Al$_{2}$TeO$_{6}$ [P4$_{2}$/mnm] / r2SCAN / elastic shear modulus: 147 GPa / E-modulus: 363 GPa
Zr$_{3}$Sr$_{4}$O$_{10}$ [I4/mmm] / r2SCAN / elastic shear modulus: 83.7 GPa / E-modulus: 211 GPa / lateral contraction ratio ν: 0.26 / density: 5.19 g/cm^3 / bulk modulus −V(∂P/∂V): 147 GPa / A^U: 0.28
CdCu$_{2}$SiSe$_{3}$S [Pmn2$_{1}$] / r2SCAN / elastic shear modulus: 27 GPa / E-modulus: 71 GPa
La3FeIn [Pm-3m] / r2SCAN / elastic shear modulus: 24.0 GPa / E-modulus: 62.0 GPa / lateral contraction ratio ν: 0.29 / density: 6.73 g/cm^3 / bulk modulus −V(∂P/∂V): 50.0 GPa / A^U: 0.01
HfCr$_{2}$CaO$_{6}$ [R3] / r²SCAN+U / elastic shear modulus: 87.9 GPa / E-modulus: 226 GPa / lateral contraction ratio ν: 0.29 / density: 6.27 g/cm^3 / bulk modulus −V(∂P/∂V): 170 GPa / A^U: 0.25
Mg2Pt9In [P4/mmm] / r2SCAN / elastic shear modulus: 79.6 GPa / E-modulus: 212 GPa / lateral contraction ratio ν: 0.33 / density: 17.1 g/cm^3 / bulk modulus −V(∂P/∂V): 211 GPa / A^U: 0.47
ZrHf$_{7}$O$_{16}$ [I$\bar{4}$m2] / r2SCAN / elastic shear modulus: 64 GPa / E-modulus: 174 GPa
Fe5Co [P4/mmm] / r2SCAN / elastic shear modulus: 82.2 GPa / E-modulus: 215 GPa / lateral contraction ratio ν: 0.31 / density: 8.09 g/cm^3 / A^U: 1.1
Al$_{2}$GaAs$_{3}$ [Cc] / r2SCAN / elastic shear modulus: 45.7 GPa / E-modulus: 114 GPa / lateral contraction ratio ν: 0.25 / density: 4.22 g/cm^3 / bulk modulus −V(∂P/∂V): 74.8 GPa / A^U: 0.48
AcFrS$_{2}$ [R$\bar{3}$m] / r²SCAN+rVV10 / elastic shear modulus: 20.3 GPa / E-modulus: 51.7 GPa / lateral contraction ratio ν: 0.28 / density: 6.02 g/cm^3 / bulk modulus −V(∂P/∂V): 38.5 GPa / A^U: 0.68
Tl2CdTe4 [I-4] / r²SCAN+rVV10 / elastic shear modulus: 13 GPa / E-modulus: 34 GPa
C$_{6}$H$_{16}$O$_{4}$SSn [P$\bar{1}$] / r²SCAN+rVV10 / elastic shear modulus: 5.5 GPa / E-modulus: 14.3 GPa / lateral contraction ratio ν: 0.30 / density: 1.94 g/cm^3 / bulk modulus −V(∂P/∂V): 11.4 GPa / A^U: 2.9
Tc$_{3}$Si [Immm] / r2SCAN / elastic shear modulus: 128 GPa / E-modulus: 336 GPa
V$_{2}$CsO$_{5}$ [P2$_{1}$/c] / r²SCAN+U / elastic shear modulus: 18.1 GPa / E-modulus: 44.8 GPa / lateral contraction ratio ν: 0.24 / density: 3.79 g/cm^3 / bulk modulus −V(∂P/∂V): 23.1 GPa / A^U: 1.3 [observed: density 3.87 g/cm³ (monoclinic)]
MoF$_{5}$ [C2/m] / r²SCAN+U+rVV10 / elastic shear modulus: 13.8 GPa / E-modulus: 33.0 GPa / lateral contraction ratio ν: 0.19 / density: 3.96 g/cm^3 / bulk modulus −V(∂P/∂V): 17.0 GPa / A^U: 0.62 [observed: density 3.5 g/cm³ (monoclinic, 298 K)]
VSn$_{2}$BaF$_{8}$ [P$\bar{1}$] / r²SCAN+U / elastic shear modulus: 20.1 GPa / E-modulus: 50.4 GPa / lateral contraction ratio ν: 0.25 / density: 4.89 g/cm^3 / bulk modulus −V(∂P/∂V): 30.3 GPa / A^U: 1.6
In$_{4}$PtPdBa$_{2}$ [Amm2] / r2SCAN / elastic shear modulus: 23.2 GPa / E-modulus: 59.8 GPa / lateral contraction ratio ν: 0.29 / density: 7.90 g/cm^3 / bulk modulus −V(∂P/∂V): 43.7 GPa / A^U: 0.98
Sc3SbSe2 [C2/c] / r2SCAN / elastic shear modulus: 46.0 GPa / E-modulus: 116 GPa / lateral contraction ratio ν: 0.26 / density: 5.20 g/cm^3 / bulk modulus −V(∂P/∂V): 79.5 GPa / A^U: 1.1
GaIn$_{3}$O$_{6}$ [Ia$\bar{3}$] / r2SCAN / elastic shear modulus: 72 GPa / E-modulus: 190 GPa
In$_{3}$PdSr [I4mm] / r2SCAN / elastic shear modulus: 19.5 GPa / E-modulus: 52.7 GPa / lateral contraction ratio ν: 0.35 / density: 6.95 g/cm^3 / bulk modulus −V(∂P/∂V): 56.3 GPa / A^U: 0.66
NiN$_{2}$H$_{6}$Br$_{2}$ [C2/m] / r²SCAN+U+rVV10 / elastic shear modulus: 11.7 GPa / E-modulus: 30.0 GPa / lateral contraction ratio ν: 0.28 / density: 3.25 g/cm^3 / bulk modulus −V(∂P/∂V): 21.9 GPa / A^U: 1.1
InAg$_{7}$ [Fm$\bar{3}$m] / r2SCAN / elastic shear modulus: 29.9 GPa / E-modulus: 81.5 GPa / lateral contraction ratio ν: 0.36 / density: 10.2 g/cm^3 / bulk modulus −V(∂P/∂V): 99.9 GPa / A^U: 1.4
SnZnSi$_{2}$O$_{6}$ [C2/c] / r2SCAN / elastic shear modulus: 44.1 GPa / E-modulus: 112 GPa / lateral contraction ratio ν: 0.27 / density: 4.20 g/cm^3 / bulk modulus −V(∂P/∂V): 66.9 GPa / A^U: 1.9
Bi$_{2}$Te [P$\bar{3}$m1] / r²SCAN+D4 / elastic shear modulus: 18 GPa / E-modulus: 45 GPa